DFT results

Q: What does r²SCAN give for Sr3P4O13 [P-1]?
A: The elastic constant C24 is 17.0 GPa, the elastic constant C25 is -8.8 GPa, the elastic constant C26 is -11.6 GPa, the elastic constant C34 is -10.1 GPa, the elastic constant C35 is -10.2 GPa and the elastic constant C36 is 5.7 GPa.

Task: estimate the r2SCAN+U result for MnCaSrF6 [P312].
Answer: elastic constant C11 114 GPa, elastic constant C12 62.7 GPa, elastic constant C13 54.8 GPa, elastic constant C33 60.6 GPa, elastic constant C44 37.1 GPa and elastic constant C15 -1.2 GPa

Task: estimate the r²SCAN result for Pd8NiCa3 [R-3m].
Answer: elastic constant C11 185 GPa, elastic constant C12 83.5 GPa, elastic constant C13 71.0 GPa, elastic constant C33 203 GPa, elastic constant C44 37.4 GPa and elastic constant C14 6.7 GPa

Task: estimate the r²SCAN result for LiBF4 [P3121].
Answer: elastic constant C11 16.7 GPa, elastic constant C12 6.1 GPa, elastic constant C13 7.2 GPa, elastic constant C33 28.2 GPa, elastic constant C44 7.3 GPa and elastic constant C14 1.4 GPa

Task: estimate the r2SCAN+U result for ZnNiTiO4 [Imma].
Answer: elastic constant C44 88.3 GPa, elastic constant C55 80.2 GPa and elastic constant C66 49.6 GPa

Q: What does r2SCAN+U give for ULi3O4 [I4/mmm]?
A: The elastic constant C11 is 235 GPa, the elastic constant C12 is 70.0 GPa, the elastic constant C13 is 52.0 GPa, the elastic constant C33 is 145 GPa, the elastic constant C44 is 67.3 GPa and the elastic constant C66 is 68.5 GPa.

Q: What does r²SCAN give for Zr3Ag2OF12 [R-3m]?
A: The elastic constant C11 is 191 GPa, the elastic constant C12 is 85.8 GPa, the elastic constant C13 is 45.0 GPa, the elastic constant C33 is 86.3 GPa, the elastic constant C44 is 25.3 GPa and the elastic constant C14 is -3.2 GPa.

Task: estimate the r²SCAN result for PdY2La [Pnma].
Answer: elastic constant C44 14.0 GPa, elastic constant C55 22.6 GPa and elastic constant C66 23.5 GPa